r2SCAN+SOC run on Ta₂MoC₂Si (space group I4mm) (remark: doubtful: it includes the strain energy of another functional's geometry) finished: enthalpy of formation = -0.2 eV atom⁻¹
vdW-DF3-opt2 run on Mg2IrCuO6 (space group R3) finished: D(E) averaged from about 0.4 eV below to about 0.4 eV above E_F = 0.582 states/eV per atom
r2SCAN run on barium titanium arsenide BaTi₂As₂ (space group I4/mmm) finished: magnetization M = 0.0 Bohr magnetons per atom
r2SCAN+U run on chromium rhenium oxide Cr₂ReO₆ (space group P4₂/mnm) finished: B/G = 1.97, v_l = 7.58 km/s, v_t = 4.17 km/s, average sound speed v_avg = 4.65 km/s, Debye temperature T_D = 637 K, lower limit of lattice thermal conductivity = 1.9 W m⁻¹ K⁻¹
r2SCAN run on intermetallic NbW₃Mo₂ (space group Imma) finished: cell volume per atom = 16 Å³/atom
r2SCAN run on intermetallic Ba₂Mg₂Zn₁₅ (space group R3̄m) finished: ⟨ε_2^inter⟩ (800–2500 nm) = 65
r2SCAN+rVV10 run on rubidium neodymium holmium telluride Rb₃Nd₂HoTe₆ (space group C2/m) finished: b-axis electron effective mass = 0.43 m₀, electron effective mass m_e* along the a direction = 0.43 m₀, effective electron mass along c* = 0.73 m₀
PBEsol run on cadmium mercury sulfide CdHg₂S₃ (space group Cc) finished: cell volume per atom = 25 Å³/atom
r2SCAN run on strontium actinium tantalum nitride Sr₂AcTaN₄ (space group Pmn2₁) finished: electric field gradient V_zz at Sr = -5.24 ×10²¹ V/m², asymmetry parameter η of the Sr EFG tensor = 0.50, absolute value of eQV_zz/h at the strontium nucleus = 38.6 MHz, highest NQR transition frequency for Sr = 6.31 MHz, electric field gradient V_zz at Ac = -13.9 ×10²¹ V/m², asymmetry parameter η of the Ac EFG tensor = 0.28
SevenNet-l3i5 (machine-learned potential) run on SiTe (space group R3̄m), Si-site Ni, 1/14 substitution (remark: doubtful: it includes the strain energy of another functional's geometry) finished: ΔE_sub = -1.4 eV
r2SCAN run on Ba(AsF₆)(BF₄) (space group Pnma) finished: electric field gradient V_zz at Ba = 5.86 ×10²¹ V/m², asymmetry parameter η of the Ba EFG tensor = 0.81, absolute value of eQV_zz/h at the barium nucleus = 33.5 MHz, highest NQR transition frequency for Ba = 18.5 MHz, electric field gradient V_zz at B = -0.037 ×10²¹ V/m², asymmetry parameter η of the B EFG tensor = 0.85
r2SCAN+rVV10 with HSE06 band edges run on bismuth oxyiodide (001)/NdSF(001) interface (remark: 4f levels left out) finished: valence-band offset (film minus the substrate) = -0.789 eV, conduction-band offset (film minus the substrate) = -0.832 eV